Calculated properties

monoclinic RbTmP4O12 [P2_1/c], oxygen-site fluorine (FO), 4e (0.37, 0.03, 0.34) by DFT-HSE06 (remark: 4f levels left out) → ε(+/−) − E_v 4.78 eV, E_c − ε(+/−) 2.80 eV
film of ZrS2(0001) (P-3m1) on PbS(111) (Fm-3m) by r²SCAN+rVV10 → work of interfacial separation 0.260 J m-2, closest atomic contact across the interface 3.08 Å, interfacial dipole energy 1.34 eV
monoclinic RhIr2B2 [P2_1/m] by DFT-r2SCAN → average Bader charge of Rh -0.03 e, average Bader charge of Ir -0.26 e, average Bader charge of B 0.28 e
C12H10Cd2N16 [P-1] by r²SCAN+rVV10 → electron effective mass 41.00 m_e